Simulation summary

Q: What does r2SCAN give for monoclinic Ag3CrF6 in C2/c?
A: The conventional cell volume (40 atoms) is 541.6 Å³.

Q: What does PBEsol give for monoclinic SnGe3C4 in Cm (remark: doubtful: it relaxed to a cell whose proportions differ from the given one's by over 8%)?
A: The conventional cell volume is 283.7 Å³ and the number of formula units Z is 2.

Q: What does PET-OMat-S (machine-learned potential) give for tetragonal Sc2InN3 in I4/mmm?
A: The conventional cell volume is 144.7 Å³, the number of atoms in the cell is 12 and the volume per atom is 12.06 Å³.

Q: What does r2SCAN give for Sr3PtC2 in R3m?
A: The conventional cell volume (hexagonal axes, Z = 3) is 449.6 Å³.

Q: What does LDA give for BaAuP in I-4m2?
A: The conventional cell volume is 293.0 Å³ and the number of atoms in the cell is 12.

Task: estimate the r2SCAN result for hexagonal Mg3PdPt2Ga3 in P-62m.
Answer: conventional cell volume (Z = 1) 147.1 Å³ and volume per atom 16.34 Å³

Q: What does PBE give for orthorhombic Li4Y3Ga4 in Immm?
A: The conventional cell volume is 442.6 Å³ and the number of atoms in the cell is 22.

Task: estimate the r2SCAN result for orthorhombic Ta3CaN in Cmcm.
Answer: conventional cell volume 341.6 Å³, number of formula units Z 4 and volume per atom 17.08 Å³

Q: What does PBE give for ScZrRu2Ge2 in P-62m?
A: The conventional cell volume is 298.6 Å³, the number of formula units Z is 3 and the volume per atom is 16.59 Å³.

Task: estimate the r2SCAN result for Cd3(SeO3)2(SeO4) in P21.
Answer: conventional cell volume 460.5 Å³, number of atoms in the cell 32 and volume per atom 14.39 Å³

Q: What does r²SCAN+rVV10 give for 1T-niobium ditelluride in P-3m1?
A: The conventional cell volume (Z = 1) is 81.57 Å³ and the volume per atom is 27.19 Å³.

Q: What does r²SCAN+rVV10 give for tetragonal Zn2SnGeN4 in I-42m?
A: The conventional cell volume is 196.2 Å³ and the number of formula units Z is 2.

Q: What does r²SCAN+rVV10 give for NiScAlS4 in Cc?
A: The conventional cell volume (28 atoms) is 495.3 Å³ and the volume per atom is 17.69 Å³.

Q: What does vdW-DF3-opt1 give for rhombohedral ordered Ge0.25Si0.75 in R3m?
A: The conventional cell volume (hexagonal axes, 12 atoms) is 249.4 Å³.

Task: estimate the PBEsol+D3 result for Li2Zn2AsP in P-4m2.
Answer: conventional cell volume 94.50 Å³ and number of formula units Z 1

Task: estimate the r²SCAN+rVV10 result for tetragonal BiF4 in I4/mmm.
Answer: conventional cell volume 145.3 Å³, number of formula units Z 2 and volume per atom 14.53 Å³

Task: estimate the SevenNet-0 (machine-learned potential) result for trigonal NiZnInSn in P3m1.
Answer: conventional cell volume 77.80 Å³ and number of formula units Z 1

Q: What does PET-OMat-S (machine-learned potential) give for La3Cu4Al3In in R3m?
A: The conventional cell volume (hexagonal axes) is 704.1 Å³ and the number of formula units Z is 3.

Q: What does r²SCAN+rVV10 give for monoclinic RbTlTeO3 in P21/c?
A: The conventional cell volume is 497.0 Å³ and the number of atoms in the cell is 24.

Q: What does MACE-MPA-0 (machine-learned potential) give for rhombohedral Sc2Hf2Zr in R-3m?
A: The conventional cell volume (hexagonal axes, Z = 3) is 348.2 Å³.

Task: estimate the PBEsol result for TiSi2NbC4 in P3m1.
Answer: conventional cell volume 94.86 Å³ and number of formula units Z 1

Q: What does r²SCAN+D3(BJ) give for TiSe3 in P21/m?
A: The conventional cell volume (8 atoms) is 172.6 Å³.

Q: What does r2SCAN give for monoclinic Yb2YSbO6 in P21/c?
A: The conventional cell volume (20 atoms) is 265.4 Å³.

Q: What does r2SCAN give for trigonal VRu15B24 in P3m1?
A: The conventional cell volume (Z = 1) is 372.8 Å³.